{"formula": "Mg2TlIn", "sg": "R-3m", "xc": "r²SCAN", "ħω_p [eV]": 7.63, "rms Fermi velocity ⟨v_F²⟩^(1/2) [×10⁵ m/s]": 12.4, "bulk resistivity × electron mean free path [×10⁻¹⁶ Ω m²]": 11.1, "min. plasma freq. [eV]": 6.69, "maximum plasma frequency [eV]": 8.06, "product of resistivity and electron mean free path along the most favourable axis [×10⁻¹⁶ Ω m²]": 10.4}
{"formula": "Ba2PtZrO6", "sg": "Fm-3m", "case": "Al on Zr's site, in the growth that favours it most", "xc": "r2SCAN with HSE06 band edges", "remark": "further charges may be stable", "E_form at the VBM (q = 0) [eV]": 2.11, "E_form at the VBM (q = -1) [eV]": 2.65}
{"formula": "Sr2MgIn3", "sg": "Cm", "xc": "r²SCAN", "elastic modulus c44 [GPa]": 30.3, "elastic modulus c55 [GPa]": 23.9, "elastic modulus c66 [GPa]": 27.3, "elastic modulus c15 [GPa]": -0.3, "elastic modulus c25 [GPa]": 5.9, "elastic modulus c35 [GPa]": 0.0}
{"formula": "C6F8O4", "sg": "#2", "case": "at 3 GPa", "xc": "HSE06+BSE", "binding energy of the first direct exciton [eV]": 3.567, "lowest optically allowed excitonic transition energy [eV]": 3.203}
{"formula": "chromium vanadium selenide CrV2Se6", "sg": "#12", "xc": "r2SCAN+rVV10", "elastic modulus c46 [GPa]": 12.7}
{"formula": "AlIn3NP2As", "sg": "#6", "xc": "r²SCAN", "N(E) within ~0.4 eV of EF [states/eV per atom]": 0.057, "largest normal-mode wavenumber at the simulation cell's Brillouin-zone center [1/cm]": 470.4, "excess enthalpy over a mechanical mixture of Pm Al4NP2As and Pm In4NP2As [meV atom⁻¹]": 66.87}
{"formula": "Ti4Cd3 intermetallic", "sg": "#139", "xc": "r²SCAN", "magnetic moment [μ_B/atom]": 0.00}
{"formula": "Cd3Se2S", "sg": "#9", "xc": "r2SCAN and r2SCAN+rVV10", "ε(0)": 9.6}
{"formula": "aluminum titanium nitride AlTi4N3", "sg": "#194", "xc": "r²SCAN", "R(450 nm) [%]": 53, "R(550 nm) [%]": 65, "R(633 nm) [%]": 66, "R(650 nm) [%]": 65}
{"formula": "β-PrIr2Si2(103) surface", "xc": "r²SCAN", "electron work function [eV]": 4.12}
{"formula": "GdTeAt", "sg": "#59", "xc": "r2SCAN+rVV10", "enthalpy of formation [eV atom⁻¹]": -1.50}
{"formula": "CuRhAsO6", "sg": "P-31c", "xc": "r²SCAN", "Cu magnetic moment [μB]": 0.85, "Rh magnetic moment [μB]": 0.65, "O magnetic moment [μB]": 0.21}
{"formula": "DyCuSn intermetallic", "sg": "#194", "xc": "r²SCAN", "density of states at the Fermi level [per eV per atom]": 0.27}
{"formula": "lithium tantalum fluoride LiTaF6", "sg": "#225", "xc": "HSE", "enthalpy of formation [eV atom⁻¹]": -3.39}
{"formula": "Sc3AsS2", "sg": "Immm", "xc": "r²SCAN", "enthalpy of formation [eV atom⁻¹]": -1.95}
{"formula": "indium aluminum telluride InAlTe3", "sg": "#9", "case": "tin on the indium site", "xc": "r2SCAN+rVV10 with HSE06 band edges", "E_ZPL (hole capture, initial charge 0) [eV]": 0.81, "reorganization energy for hole capture by the q = 0 defect [eV]": 0.29, "average phonon energy for hole capture in charge state 0 [meV]": 17, "HR factor S, lower limit (h⁺ capture, charge state 0)": 16.4, "classical barrier for nonradiative hole capture in charge state 0 [eV]": 0.25, "emission peak energy for radiative hole capture in charge state 0 [eV]": 0.53}
{"formula": "rubidium nickel thorium sulfide RbNiThS3", "sg": "#63", "xc": "r2SCAN+rVV10", "Rb 4p electron count per atom (filled states)": 6.0, "mean energy of the filled rubidium 4p states measured from the valence band edge [eV]": -11.09, "Ni 3d electron count per atom (filled states)": 8.7, "mean energy of the filled nickel 3d states measured from the valence band edge [eV]": -1.53, "Th 6d electron count per atom (filled states)": 2.4, "Th 5f electron count per atom (filled states)": 0.7}
{"formula": "CuAl7", "sg": "P1", "case": "neutral C interstitial, 32-atom cell, Cu-rich", "xc": "HSE", "remark": "doubtful: it includes the strain energy of another functional's geometry", "formation energy E_f [eV]": 1.36}
{"formula": "Fe13Zn3 intermetallic", "sg": "#38", "xc": "PBEsol+DMFT at 600 K with a fixed double counting, paramagnetic", "energy gap from paramagnetic DMFT [eV]": 0.0, "largest instantaneous local magnetic moment along one axis from DMFT [μB]": 2.45, "largest screened local moment along one axis from paramagnetic DMFT [μB]": 2.02}
{"formula": "ordered Mg0.75Zn0.25O", "sg": "#8", "case": "lithium on the magnesium site, site 2a at 0.25 0 0.92", "xc": "r2SCAN with HSE06 band edges", "remark": "further charges may be stable", "ZPL (e⁻ capture at q = 0) [eV]": 2.80, "reorganization energy for electron capture by the q = 0 defect [eV]": 1.09, "average phonon energy for electron capture in charge state 0 [meV]": 59, "lower bound on the Huang–Rhys factor S for electron capture in charge state 0": 18.5, "classical NMP barrier (e⁻ capture, initial charge state 0) [eV]": 0.67, "luminescence band maximum for radiative capture of an electron by the defect with charge 0 [eV]": 1.71}
{"formula": "niobium sulfide Nb3S4", "sg": "#176", "xc": "r²SCAN", "G-modulus [GPa]": 53.4, "Young's modulus E [GPa]": 135, "Poisson ratio": 0.26, "ρ [g/cm³]": 4.95, "hydrostatic bulk modulus [GPa]": 91.5, "universal anisotropy index A^U": 0.35}
{"formula": "ScRuAl intermetallic", "sg": "#107", "xc": "r²SCAN", "ħω_p [eV]": 0.52, "rms Fermi velocity ⟨v_F²⟩^(1/2) [×10⁵ m/s]": 2.03, "bulk resistivity × electron mean free path [×10⁻¹⁶ Ω m²]": 404, "min. plasma freq. [eV]": 0.44, "maximum plasma frequency [eV]": 0.64, "product of resistivity and electron mean free path along the most favourable axis [×10⁻¹⁶ Ω m²]": 304}
{"formula": "Sc5Co4Sn intermetallic", "sg": "#123", "xc": "r²SCAN", "elastic modulus c11 [GPa]": 168, "elastic modulus c12 [GPa]": 43.4, "elastic modulus c13 [GPa]": 63.6, "elastic modulus c33 [GPa]": 151, "elastic modulus c44 [GPa]": 60.6, "elastic modulus c66 [GPa]": 58.6}
{"formula": "cristobalite-like GeSe2", "sg": "I-42d", "xc": "HSE06, on the structure from r2SCAN+rVV10", "ion-clamped dielectric constant from the HSE06 hybrid functional": 6.53}
{"formula": "lanthanum indium selenide LaIn3Se6", "sg": "#11", "xc": "r2SCAN+rVV10", "mean Bader charge on lanthanum atoms [e]": 1.82, "mean Bader charge on indium atoms [e]": 1.24, "mean Bader charge on selenium atoms [e]": -0.92}
{"formula": "MgPdPtCu intermetallic", "sg": "#216", "xc": "r²SCAN", "N_4d(EF) of Pd in states/(eV·Pd atom)": 0.096, "N_5d(EF) of Pt in states/(eV·Pt atom)": 0.10, "N_3d(EF) of Cu in states/(eV·Cu atom)": 0.12}
{"formula": "CaCu3Fe2Sb2O12", "sg": "#201", "xc": "r2SCAN+U", "η of the EFG at Fe": 0.00, "Vzz at the Sb nucleus [×10²¹ V/m²]": -1.27, "η of the EFG at Sb": 0.00, "Sb NQCC (absolute value) [MHz]": 16.7, "maximum antimony nuclear quadrupole resonance (NQR) frequency [MHz]": 5.02, "Vzz at the O nucleus [×10²¹ V/m²]": -8.00}
{"formula": "Ta7Mo intermetallic", "sg": "#139", "case": "+1.5% biaxial strain in the (001) plane", "xc": "r2SCAN+rVV10", "N(E) within ~0.2 eV of EF [states/eV per atom]": 1.142}
{"formula": "Mg5Sn6 intermetallic", "sg": "#12", "xc": "r²SCAN", "real part of the dielectric constant at a wavelength of 633 nm": 1.6, "imaginary permittivity ε″ at 633 nm": 24}
{"formula": "barium palladium gallium germanide Ba2Pd6GaGe", "sg": "#12", "xc": "r²SCAN", "ρλ figure of merit along the worst transport axis [×10⁻¹⁶ Ω m²]": 30.7}
{"formula": "iron indium plutonium oxide FeIn2PuO8", "sg": "#65", "xc": "r2SCAN+U", "energy above hull (E_hull) [meV atom⁻¹]": 147, "ρ [g/cm³]": 7.19}
{"formula": "strontium mercury platinum oxide Sr3HgPtO6", "sg": "#167", "xc": "r2SCAN shifted to the HSE06 gap", "refractive index at 589 nm (E ⊥ c)": 2.19, "refractive index nc at 589 nm": 2.44}